Within r²SCAN+rVV10, NaPaI4 (C2/m) is found to have a magnetic moment of 0.33 μB/atom.
monoclinic CrTaP₄ (No. 8) was studied in r2SCAN, where its magnetic moment equals 0.00 μB/atom.
Within r2SCAN, rhombohedral EuCaNCl (No. 160) is found to have a magnetic moment of 1.75 μB/atom.
rhombohedral PF₃ (No. 148) was studied in HSE06+D3, where its magnetic moment equals 0.00 μB/atom.
Within vdW-DF-cx, Ca2Rh3Co (R-3m) is found to have a magnetic moment of 0.26 μB/atom.
TaNi8Rh6 (P-1) was studied in r2SCAN, where its magnetic moment equals 0.58 μB/atom.
Within r2SCAN, orthorhombic VNb₇O₂₀ (No. 71) is found to have a magnetic moment of 0.00 μB/atom.
Fe2CoNi5 (Pmmm) (-1.2% uniaxial strain along [001]) was studied in PBEsol, where its magnetic moment equals 1.27 μB/atom.
rhombohedral Ni₁₅Mn₂Sc₂ (No. 166) was studied in r2SCAN, where its magnetic moment equals 0.78 μB/atom.
BaMo3O10 (P21/c) was studied in HSE06, where its magnetic moment equals 0.00 μB/atom.
A 2D sheet of trigonal NiTa₂S₄ (No. 164) (2-layer stack) was studied in rVV10, where its magnetic moment equals 0.08 μB/atom.
Within r²SCAN+rVV10, monoclinic CrP₂N₄ (No. 13) is found to have a magnetic moment of 0.19 μB/atom.
cubic MnSnBa₂O₆ (No. 225) was studied in WC (remark: not the ground state), where its magnetic moment equals 0.30 μB/atom.
triclinic C₃₂H₂₈Br₂CuN₄ (No. 2) was studied in r²SCAN+rVV10, where its magnetic moment equals 0.01 μB/atom.
NbMnPt2 (P4/mmm) was studied in r2SCAN, where its magnetic moment equals 0.48 μB/atom.
monoclinic AlAu (No. 11) was studied in PBEsol, where its magnetic moment equals 0.00 μB/atom.
Within r²SCAN+U, triclinic Ba₄Ni₃VP₈O₂₈ (No. 1) (remark: the magnetic order is undecided) is found to have a magnetic moment of 0.11 μB/atom.
HgCdTe2 (Pbam) was studied in r2SCAN, where its magnetic moment equals 0.00 μB/atom.
Within r2SCAN, orthorhombic Y₂O₂Te (No. 38) is found to have a magnetic moment of 0.00 μB/atom.
Within MS2, kagome Bi₅Ti₃Cs is found to have a magnetic moment of 0.00 μB/atom.
rhombohedral MnTl₃Rb₃Cl₈ (No. 166) was studied in r²SCAN+U+rVV10, where its magnetic moment equals 0.33 μB/atom.
Within r2SCAN, orthorhombic OsEu₃O₇ (No. 63) is found to have a magnetic moment of 1.64 μB/atom.
Within TM, cubic HgAgCr₄Se₈ (No. 216) (up-up-down-down antiferromagnetic order) is found to have a magnetic moment of 0.00 μB/atom.
Within PBEsol+SOC, tetragonal Al₄FeCo₃ (No. 123) is found to have a magnetic moment of 0.03 μB/atom.